DFT results

Within PBEsol+DMFT, IrTi₂Si₃ (P4/mmm, No. 123) is found to have a Sommerfeld coefficient γ of 6.378 mJ/(mol K²).
NbZr₂S₃Te₃ (P3m1, No. 156) was studied in PBEsol+DMFT, where its Sommerfeld coefficient γ equals 17.163 mJ/(mol K²).
GaCo₂Hf (P4₂/mmc, No. 131) was studied in PBEsol+DMFT, where its Sommerfeld coefficient γ equals 11.084 mJ/(mol K²).
Within PBEsol+DMFT, Ni₄Co₂Zr (I4/mmm, No. 139) is found to have a Sommerfeld coefficient γ of 54.740 mJ/(mol K²).
Within PBEsol+DMFT, H₂V₂O₅ (C2/m, No. 12) (biaxial ε_∥ = +1.2%, (001) plane) is found to have a Sommerfeld coefficient γ of 47.619 mJ/(mol K²).
Al₂TiHf (Cmmm, No. 65) was studied in PBEsol+DMFT, where its Sommerfeld coefficient γ equals 9.092 mJ/(mol K²).
Within PBEsol+DMFT, Co₂CaO₆ (P-31m, No. 162) (uniaxial strain ε = +1.5% along [11-20]) is found to have a Sommerfeld coefficient γ of 90.45 mJ/(mol K²).
Ti₂WC₂Si (P6₃/mmc, No. 194) was studied in PBEsol+DMFT, where its Sommerfeld coefficient γ equals 6.174 mJ/(mol K²).
V₂CoS₆ (C2/m, No. 12) was studied in PBEsol+DMFT, where its Sommerfeld coefficient γ equals 22.626 mJ/(mol K²).
the (110) InNiPdY surface (F-43m, No. 216) (4.6 Å thick film) was studied in PBEsol+DMFT, where its Sommerfeld coefficient γ equals 3.708 mJ/(mol K²).
CoAgB (P4/nmm, No. 129) was studied in PBEsol+DMFT, where its Sommerfeld coefficient γ equals 2.706 mJ/(mol K²).
Within PBEsol+DMFT, Nb₃TaC₄ (I4/mmm, No. 139) is found to have a Sommerfeld coefficient γ of 6.896 mJ/(mol K²).
CrCa₂O₄ (I4/mmm, No. 139) ([110], [001] shear strain component = +4.5%) was studied in PBEsol+DMFT, where its Sommerfeld coefficient γ equals 36.750 mJ/(mol K²).
iron dinitride (FeN₂) (Pnnm, No. 58) was studied in PBEsol+DMFT, where its Sommerfeld coefficient γ equals 19.587 mJ/(mol K²).
Ti3Co3Pt2Al2 (C2/m) was studied in PBEsol+DMFT, where its Sommerfeld coefficient γ equals 48.56 mJ/(mol K²).
CuTiY (P4/nmm, No. 129) was studied in PBEsol+DMFT, where its Sommerfeld coefficient γ equals 5.919 mJ/(mol K²).
Within PBEsol+DMFT, Ni₄Y₂Ge₂SbAs (Amm2, No. 38) is found to have a Sommerfeld coefficient γ of 10.23 mJ/(mol K²).
C15 Co₂La (Fd-3m, No. 227) was studied in PBEsol+DMFT, where its Sommerfeld coefficient γ equals 19.872 mJ/(mol K²).
VSCl (C2/m, No. 12) was studied in PBEsol+DMFT, where its Sommerfeld coefficient γ equals 12.699 mJ/(mol K²).
Within PBEsol+DMFT, VTiN₂ (P-3m1, No. 164) ((3,3) superlattice) is found to have a Sommerfeld coefficient γ of 12.372 mJ/(mol K²).
Mo₂NbSe₄Te₂ (P-6m2, No. 187) (uniaxial strain ε = +1.6% along [11-20]) was studied in PBEsol+DMFT, where its Sommerfeld coefficient γ equals 15.120 mJ/(mol K²).
AgNiAs (F-43m, No. 216) was studied in PBEsol+DMFT, where its Sommerfeld coefficient γ equals 5.523 mJ/(mol K²).
Within PBEsol+DMFT, GaNiPtRh (F-43m, No. 216) (biaxial ε_∥ = +0.75%, (110) plane) is found to have a Sommerfeld coefficient γ of 30.880 mJ/(mol K²).
The (010) surface of CuClI (P-1) (11.7 Å film) was studied in PBEsol+DMFT, where its Sommerfeld coefficient γ equals 3.543 mJ/(mol K²).
Ga₄CoSc₅ (P4/mmm, No. 123) was studied in PBEsol+DMFT, where its Sommerfeld coefficient γ equals 17.46 mJ/(mol K²).
Within PBEsol+DMFT, MoW₂Nb₂C₅ (P3m1, No. 156) is found to have a Sommerfeld coefficient γ of 10.20 mJ/(mol K²).
Within PBEsol+DMFT, CuAg₂Co (R3m, No. 160) is found to have a Sommerfeld coefficient γ of 89.60 mJ/(mol K²).
D019 GaFe₃ (P6₃/mmc, No. 194) (uniaxial strain ε = -2% along [0001]) was studied in PBEsol+DMFT, where its Sommerfeld coefficient γ equals 84.32 mJ/(mol K²).
Within PBEsol+DMFT, Pt₅Rh₂ (C2/m, No. 12) (uniaxial strain ε = -1% along [100]) is found to have a Sommerfeld coefficient γ of 39.704 mJ/(mol K²).
CoPdNi4 (Cmmm) was studied in PBEsol+DMFT, where its Sommerfeld coefficient γ equals 161.34 mJ/(mol K²).
the (001) Al₈Rh₂Fe surface (Immm, No. 71) (16.0 Å thick film) was studied in PBEsol+DMFT (remark: not the ground state), where its Sommerfeld coefficient γ equals 16.69 mJ/(mol K²).
In₂RhY (Cmcm, No. 63) was studied in PBEsol+DMFT, where its Sommerfeld coefficient γ equals 6.712 mJ/(mol K²).